[rev-vdW-DF2] Ga3AlSe3S [P3m1], +1.5% biaxial strain in the (0001) plane: strain energy = 3.347 meV atom⁻¹, average in-plane stress (tensile positive) = 1.599 GPa
[r2SCAN+rVV10] hexagonal aluminum monoselenide (AlSe) [P63mc]: ab-plane effective electron mass = 0.48 m₀, c-axis electron effective mass = 0.66 m₀
[r2SCAN] monoclinic Sc3Au2Zn4 [C2/m]: CIELAB lightness = 76, CIELAB a* = 4, CIELAB b* (+ yellow, − blue) = 3, chroma in the CIE L*a*b* colour space = 5
[HSE06 + spin-orbit coupling] cubic zirconium oxysulfide (ZrOS) [P213], p-type transport: S (300 K, doping 1e+18 cm⁻³) = 546 uV/K, S (300 K, doping 1e+19 cm⁻³) = 350 uV/K, S (300 K, doping 1e+20 cm⁻³) = 169 uV/K, S (300 K, doping 1e+21 cm⁻³) = 66 uV/K
[PBEsol] rhombohedral SrGaB2O6 [R-3]: electronic density of states near the Fermi level (within about 0.2 eV) = 0.704 states/eV per atom
[r2SCAN] monoclinic Y3SbO3 [C2/m], T/K = 300: median mean free path (MFP) of heat-conducting phonons = 20 nm, median velocity of the phonons responsible for heat conduction = 2.7 km s⁻¹, median τ of heat-carrying phonons = 7.4 ps
[r2SCAN+rVV10] tetragonal WB(001) on hexagonal CuS(0001): work of separation per unit area = 2.10 J/m^2, minimum atom–atom distance between film and substrate = 2.01 Å
[r2SCAN] orthorhombic Pu(HF2)F2 [Cmcm]: modulus of the Pu atomic spin moment with SO coupling = 4.23 μB
[r2SCAN+rVV10] AgNI [P21/c]: mean atoms-in-molecules (AIM) basin volume for Ag = 20.3 Å3, mean atoms-in-molecules (AIM) basin volume for N = 19.4 Å3, mean atoms-in-molecules (AIM) basin volume for I = 41.6 Å3
[r2SCAN+U] tetragonal Sr2LaFe2O7 [I4/mmm]: magnetization = 0.69 T, spin polarization at the Fermi level = 100 %
[r2SCAN] defect chalcopyrite zinc indium selenide: a-axis lattice thermal conductivity at 300 K (r2SCAN, phonon BTE) = 4.79 W/mK, lattice thermal conductivity along the b axis at 300 K (BTE, r2SCAN) = 4.79 W/mK, κ_L along c at 300 K (r2SCAN-BTE) = 5.64 W/mK, cutoff MFP giving half of the total lattice thermal conductivity at 300 K by the BTE with the r2SCAN meta-GGA = 83.1 nm, average LTC at 300 K excluding isotope scattering, from r2SCAN Boltzmann transport calculations = 5.16 W/mK, relative weight of four-phonon processes in the scattering of heat-conducting phonons at 300 K (r2SCAN Boltzmann transport) = 10.0 %
[HISS] orthorhombic Hg3ZnSe2Te2 [Amm2]: calculated min. direct gap = 0.577 eV, hole effective mass m_h* harmonically averaged over directions = 0.114 m₀
[PBEsol+DMFT] orthorhombic IrNi3Pd2 [Amm2]: max. long-lived d moment (PM state) = 0.649 μB, maximum equal-time d-shell moment = 1.061 μB
[r2SCAN] monoclinic InCr3S5 [C2/m]: energy separation to the next valence band of the same spin = 0.04 eV
[HSE06] orthorhombic MgFeO3 [Pnma]: calculated E_g (one spin channel) = 2.57 eV
[PBEsol] rhombohedral HfZr2N [R-3m], (11-20) face, film 4.8 angstroms in thickness: surface energy = 2.08 J/m^2